First-principles data

Sr2NiRuO6 [I4/m] / r²SCAN+U / net magnetic moment 0.40 μB per atom